1. PmMg14SnBi9 (P-1), compare: mixture: PBEsol against the same mixture formation energy with respect to competing phases (PBEsol) 41 meV per atom
2. SnP (P63/mmc), compare: mixture: PBEsol against the same mixture formation energy with respect to competing phases (PBEsol) 142 meV per atom
3. B20 PdAl, compare: mixture: PBEsol against the same mixture formation energy with respect to competing phases (PBEsol) -97 meV per atom
4. TaSiSb (P4/nmm), compare: mixture: PBEsol against the same mixture formation energy with respect to competing phases (PBEsol) 36 meV per atom
5. Ni2GaAl (Fm-3m), compare: mixture: PBEsol against the same mixture formation energy with respect to competing phases (PBEsol) 4 meV per atom